Within PET-OMat-S (machine-learned potential), LuPd3 (Pm-3m) is found to have a unit cell volume (Z = 1) of 67.72 Å³. Li2MgGeSe4 (I-4) was studied in WC, where its volume of the conventional unit cell equals 388.4 Å³ and its number of formula units Z equals 2. YCuTeS (P21/c) was studied in r2SCAN+rVV10, where its cell volume V equals 341.9 Å³, its number of atoms in the cell equals 16 and its volume per atom equals 21.37 Å³. rutile-type calcium dibromide was studied in MACE-MPA-0 (machine-learned potential), where its cell volume V (6 atoms) equals 207.9 Å³.